DFT results

* CZTS (space group I$\bar{4}$2m): r2SCAN vibrational free energy (50 K) 36 meV/atom, vibrational free energy (100 K) 32 meV/atom, vibrational free energy (200 K) 14 meV/atom, vibrational free energy (298 K) -14 meV/atom, vibrational free energy (600 K) -141 meV/atom, vibrational free energy (1000 K) -370 meV/atom
* ordered W$_{0.5}$Mo$_{0.5}$S$_{2}$(11$\bar{2}$8) surface (space group P$\bar{6}$m2): r2SCAN+rVV10 surface energy 1.36 J/m²